Computed values

NbMnIr2 (P4/mmm, no. 123) / DFT (r2SCAN) / plasma frequency: 3.93 eV / rms Fermi velocity: 3.50 ×10⁵ m/s / resistivity times mean free path: 12.7 ×10⁻¹⁶ Ω m² / lowest plasma frequency: 3.50 eV / highest plasma frequency: 4.68 eV / resistivity times mean free path along best axis: 9.57 ×10⁻¹⁶ Ω m²
La2Ru (Pnma, no. 62) / DFT (r2SCAN) / states at the Fermi level per eV per atom of its element (La 5d): 0.56 / states at the Fermi level per eV per atom of its element (La 4f): 0.042 / states at the Fermi level per eV per atom of its element (Ru 4d): 0.27
YPSe2S2 (P-1, no. 2) / r²SCAN+rVV10 / volume: 26 Å³ per atom
titanium monoarsenide (P63/mmc, no. 194), at 5 GPa / PET-MAD-S 1.6 (machine-learned potential) / volume: 17 Å³ per atom
KAuO2(010)/monoclinic Ga2O3(100) / r²SCAN+rVV10 with HSE06 band edges / valence offset (film less substrate): 3.19 eV / conduction offset (film less substrate): 1.92 eV
CaLaRh2N2 (P-4m2, no. 115) / DFT (r2SCAN) / mean Bader charge (Ca): 1.46 e / mean Bader charge (La): 1.72 e / mean Bader charge (Rh): -0.22 e / mean Bader charge (N): -1.37 e
Ca3Pd, (010)-cut slab, about 10 Å thick, with Ba for the outermost Ca / hybrid DFT (HSE06) / calculated band gap: 0.0 eV
AlSb (F-43m), Al on Sb's site, in the growth that favours it most / r²SCAN+rVV10 with HSE06 band edges (remark: further charges may be stable) / formation energy with Fermi level in mid gap: 2.07 eV
Mg6RhPd (I4/mmm, no. 139) / DFT (r2SCAN) / colour CIELAB (L*): 83 / colour CIELAB (a*): 1 / colour CIELAB (b*): -5 / colour CIELAB (C*): 5
RuAu3 (P-6m2, no. 187) / BEEF-vdW / density of states within about 0.2 eV of the Fermi level: 0.659 states/eV per atom / mean Fermi velocity: 5.514 10⁵ m/s / spin polarisation near the Fermi level: -26.36 % / largest spin moment on one atom: 1.259 μB
Sc5Si3(10-10)/NdSF(001) junction / r²SCAN+rVV10 (remark: this method failed a lab check: work of separation) / work of separation: 1.58 J/m²
PdTe2/monolayer SnS contact / r²SCAN+rVV10 / unrelaxed work of separation: 0.396 J/m² / spacing: 3.13 Å / work function of the contact: 4.806 eV / change of vacuum level on adding the sheet: -0.425 eV
Rb2LiAlBi2 (Ibam), holes / HSE06+SOC / Seebeck coefficient at 300 K (doping 1e+18 per cm³): 436 μV/K / Seebeck coefficient at 300 K (doping 1e+19 per cm³): 240 μV/K / Seebeck coefficient at 300 K (doping 1e+20 per cm³): 63 μV/K
Pb2SnZnS4 (Pm, no. 6) / DFT (r2SCAN) (remark: without LO-TO splitting) / top optical phonon: 314 cm⁻¹
TiIrO4 (P-3m1, no. 164) / DFT (r2SCAN) (remark: the magnetic order is undecided) / largest atomic moment: 0.08 μB / magnetisation: 0.03 T / size of the spin polarisation at Fermi level: 1 % / lead of parallel spins over the best other order: 0.0 meV per magnetic atom
AgIn3Sn (Fmmm, no. 69) / DFT (r2SCAN) / unscreened plasma energy of free electrons: 6.45 eV / least unscreened plasma energy over polarisations: 5.18 eV / lowest plasmon: 11.04 eV / plasmonic quality −ε1/ε2 at 633 nm: 1.9 / sunlight absorbed by an opaque piece: 15 % / daylight through a 10 nm film: 17 %
TiRhSn (Cm), at 600 K / DFT (r2SCAN) / frequency below which heat is carried in 100 nm grains (50%): 68 cm-1 / frequency below which heat is carried in 100 nm grains (90%): 156 cm-1
β-stannous sulfide, S monovacancy (VS) / r²SCAN+rVV10 with HSE06 band edges (remark: further charges may be stable; By its imaginary polar vibration the perfect crystal would distort at 0 K, and these numbers are for the undistorted form) / zero phonon line (hole capture at charge +1): 0.31 eV / relaxation energy (hole capture at charge +1): 0.62 eV / mean phonon energy (hole capture at charge +1): 10 meV / lower bound on the Huang Rhys factor (hole capture at charge +1): 64.9 / classical barrier to nonradiative capture (hole capture at charge +1): 0.04 eV
CuInSn (F-43m, no. 216) / PBEsol+SOC / superconducting temperature at other mu star (0.10): 0.41 K / superconducting temperature at other mu star (0.16): 0.00 K
TlGeS2 (Pnma, no. 62) / r²SCAN+rVV10 / elastic constant (C11): 40.6 GPa / elastic constant (C12): 10.9 GPa / elastic constant (C13): 13.1 GPa / elastic constant (C22): 80.6 GPa / elastic constant (C23): 9.2 GPa / elastic constant (C33): 36.1 GPa
In5Sn2Bi5 (C2/m, no. 12), (010) slab / RPBE / surface energy: 0.2 J/m²
YZn3Al4 (P4/mmm, no. 123) / DFT (r2SCAN) / density: 4.559 g/cm³ / mean distance to the nearest neighbour: 2.574 Å / lattice constant a: 4.220 Å / lattice constant c: 8.035 Å / mean distance from the Y site to its 16 nearest neighbours: 3.268 Å
TaNb2Au6Ga3 (Cmmm, no. 65) / hybrid DFT (HSE06) / density of states within about 0.4 eV of the Fermi level: 0.388 states/eV per atom / highest zone-centre vibration of the computed cell: 202.2 cm⁻¹ / energy of mixing from NbAu2Ga and TaAu2Ga in the P4/mmm structure: -1.272 meV/atom
Li8CrO6 (P63cm, no. 185) / DFT (r2SCAN) (remark: the magnetic order is undecided) / largest atomic moment: 1.48 μB / magnetisation: 0.00 T / lead of parallel spins over the best other order: 0.0 meV per magnetic atom